Computed values

LaMoN3 (R-3, No. 148) by r2SCAN -> computed energy band gap 1.87 eV
LaIrPdAs2 (P4/nmm, No. 129) by r2SCAN -> D(EF) 0.38 per eV per atom
La8AuIn2 (C2/m, No. 12) by r2SCAN -> CIELAB lightness L* 83, a* 1, CIELAB b* -1, CIELAB chroma 2
Sc2RhPd5 (Pbam, No. 55) by r2SCAN -> cell volume per atom 15.5 Å³ per atom